First-principles data

According to r2SCAN+rVV10 with HSE06 band edges, P vacancy in In7AlP8 (F-43m) (site 16e at 0.88 0.88 0.88, in the growth that favours it most) has a defect formation energy at mid-gap of 1.83 eV. According to r2SCAN with HSE06 band edges, Sb on Sn's site in Mg2SnS4 (Pnma) (in the growth that favours it most) has a defect formation energy at mid-gap of 0.67 eV. According to r2SCAN+rVV10 with HSE06 band edges, interstitial H in alpha-SnSe (Pnma) (in the growth that favours it most) has a defect formation energy at mid-gap of 1.55 eV. According to r2SCAN with HSE06 band edges, Br on S's site in BiAl2S4 (P4/nnc) (in the growth that favours it most) has a defect formation energy at mid-gap of 0.72 eV. According to r2SCAN+rVV10 with HSE06 band edges, a Na-on-Nd antisite in Na3NdSc2Te6 (C2/m) (in the growth limit that most favours this defect) (remark: further charges may be stable) has a defect formation energy at mid-gap of -0.18 eV. At the r2SCAN+rVV10 with HSE06 band edges level, substitutional C on the Te site in ZnTe (in the growth limit that most favours this defect) (remark: further charges may be stable) shows a defect formation energy at mid-gap of 2.88 eV. At the r2SCAN with HSE06 band edges level, a Zn-on-S antisite in ordered Mg0.2Zn0.8S (P3m1) (1b site at fractional coordinates 1/3, 2/3, 0.82, optimal growth conditions for forming this defect) shows a defect formation energy at mid-gap of 2.77 eV. At the r2SCAN+rVV10 with HSE06 band edges level, the Cd self-interstitial in ordered Cd0.5Zn0.5Te (P3m1) (in the growth limit that most favours this defect) (remark: further charges may be stable) shows a defect formation energy at mid-gap of 1.65 eV.